Compound & Symmetry & Functional & Result \\
\hline
alpha-Na$_2$B$_4$O$_7$ & - & rVV10 & cell volume V (Z = 4) 589.7 Å³ \\
Zr$_6$NiBi$_2$ & #189 & HISS & unit cell volume (9 atoms) 196.5 Å³ \\